First-principles data

Formula & Space group & System & Method & Result \\
\hline
trigonal Ge2As2Te5 & P-3m1, #164 & - & r2SCAN+D4, harmonic & r2SCAN wavenumber of the lowest Γ-point optical phonon (negative when imaginary) -83 cm-1; ω_max(Γ) (r2SCAN, no LO-TO splitting) 194 cm-1; lowest cell-doubling phonon frequency (r2SCAN, negative if imaginary) -57 cm-1; phonon ω_min (r2SCAN, negative if imaginary, else 0) -83 cm-1; highest lattice vibrational frequency from the r2SCAN meta-GGA 194 cm-1 \\
zircon ThGeO4 & - & element: Th & r2SCAN, harmonic & r2SCAN wavenumber of the lowest Γ-point optical phonon (negative when imaginary) 107 cm-1; ω_max(Γ) (r2SCAN, no LO-TO splitting) 827 cm-1; lowest cell-doubling phonon frequency (r2SCAN, negative if imaginary) 44 cm-1; phonon ω_min (r2SCAN, negative if imaginary, else 0) 0 cm-1; highest lattice vibrational frequency from the r2SCAN meta-GGA 853 cm-1; r2SCAN phonon frequency averaged over all modes 357 cm-1 \\